Simulation summary

Formula & Space group & Method & Result \\
\hline
Ti2Pt2GeSi & Pm & r2SCAN & minimum Pt–Si interatomic distance 2.52 Å; minimum Ti–Pt interatomic distance 2.52 Å; minimum Pt–Ge interatomic distance 2.56 Å \\
hexagonal V$_{2}$CAs & P6$_{3}$/mmc & r2SCAN & minimum V–C interatomic distance 2.07 Å; minimum V–As interatomic distance 2.53 Å \\
ScNaGe2Cl8 & P-1 & r2SCAN+rVV10 & minimum Ge–Cl interatomic distance 2.29 Å; minimum Sc–Cl interatomic distance 2.44 Å; minimum Na–Cl interatomic distance 2.72 Å \\
tetragonal TaV$_{2}$Sn & P4/mmm & r2SCAN & minimum Ta–V interatomic distance 2.75 Å; minimum V–Sn interatomic distance 2.86 Å \\
monoclinic LaSnF$_{7}$ & P2$_{1}$ & r2SCAN & minimum Sn–F interatomic distance 1.96 Å; minimum La–F interatomic distance 2.31 Å \\
hexagonal Nb$_{4}$AgSnC$_{2}$ & P$\bar{6}$m2 & r2SCAN & minimum Nb–C interatomic distance 2.17 Å; minimum Nb–Ag interatomic distance 2.98 Å; minimum Nb–Sn interatomic distance 2.99 Å \\
monoclinic In$_{5}$Ga$_{4}$Bi$_{2}$ & C2/m & r2SCAN & d$_{NN}$(Ga–Ga) 2.54 Å; minimum In–Ga interatomic distance 2.77 Å; minimum Ga–Bi interatomic distance 3.01 Å; d$_{NN}$(In–In) 3.09 Å \\
Sr3Ag9Zn2 & Immm & r2SCAN & minimum Ag–Zn interatomic distance 2.68 Å; d$_{NN}$(Ag–Ag) 2.74 Å; minimum Sr–Ag interatomic distance 3.23 Å \\
Nb2Mn3Pt & P63/mmc & r2SCAN & d$_{NN}$(Mn–Mn) 2.43 Å; minimum Mn–Pt interatomic distance 2.56 Å; minimum Nb–Mn interatomic distance 2.95 Å \\
CuInV4S8 & I-4m2 & r2SCAN & minimum Cu–S interatomic distance 2.27 Å; minimum V–S interatomic distance 2.32 Å; minimum In–S interatomic distance 2.44 Å \\
monoclinic Fe$_{4}$OF$_{7}$ & Cc & r2SCAN+U & minimum Fe–O interatomic distance 1.80 Å; minimum Fe–F interatomic distance 1.97 Å \\
KCrF6 & R-3 & r2SCAN+U & minimum Cr–F interatomic distance 1.77 Å; minimum K–F interatomic distance 2.82 Å \\
tetragonal Sn$_{3}$As$_{2}$P & I4/mmm & r2SCAN & minimum Sn–P interatomic distance 2.77 Å; minimum Sn–As interatomic distance 2.84 Å \\
hexagonal CaPd$_{2}$Ga & P6$_{3}$/mmc & r2SCAN & minimum Pd–Ga interatomic distance 2.59 Å; minimum Ca–Pd interatomic distance 3.00 Å \\
orthorhombic Rb$_{2}$CuVTe$_{4}$ & Fddd & r2SCAN+rVV10 & minimum V–Te interatomic distance 2.51 Å; minimum Cu–Te interatomic distance 2.58 Å; minimum Rb–Te interatomic distance 3.66 Å \\
LaScIr & Pnma & r2SCAN & minimum Sc–Ir interatomic distance 2.63 Å; minimum La–Ir interatomic distance 2.70 Å \\